Calculated properties

Within DFT-r2SCAN, U5Ge4 (10-10) (No. 193) (remark: on (10−10), next to U) is found to have a CH4 dissociation barrier relative to the adsorbed molecule at the r2SCAN level of 0.85 eV, a DFT-r2SCAN reaction barrier for CH4 dissociation starting from the free molecule and clean surface of 0.67 eV, a r²SCAN co-adsorption energy of adjacent CH4 fragments of -0.07 eV and a r2SCAN TS energy for CH4 dissociation relative to the gas-phase molecule and clean surface of 0.67 eV.